Co<sub>5</sub>Pt<sub>2</sub> (space group #12) / r2SCAN meta-GGA / mean atomic volume: 12.3 A^3/atom
Y<sub>4</sub>Ag<sub>2</sub>In<sub>5</sub> (space group #10) / r2SCAN meta-GGA / 4d orbital population per Y atom (occupied states): 2.1 / barycentre of the filled part of the Y 4d band referenced to the Fermi energy: -2.02 eV / 4d orbital population per Ag atom (occupied states): 9.7 / barycentre of the filled part of the Ag 4d band referenced to the Fermi energy: -5.43 eV / 5s orbital population per In atom (occupied states): 1.1 / barycentre of the filled part of the In 5s band referenced to the Fermi energy: -5.64 eV
Ba<sub>2</sub>CoMnAl<sub>2</sub>F<sub>14</sub> (space group #15) / r2SCAN+U / average Bader volume of Ba: 23.0 Å³ / average Bader volume of Co: 9.1 Å³ / average Bader volume of Mn: 10.1 Å³ / average Bader volume of Al: 3.0 Å³ / average Bader volume of F: 13.0 Å³
CsNaTiO3 (space group Cmcm), Ba on Cs's site / r2SCAN with HSE06 band edges (remark: further charges may be stable) / (+/0) charge transition level above the VBM: 4.17 eV / (+/0) charge transition level below the CBM: 1.00 eV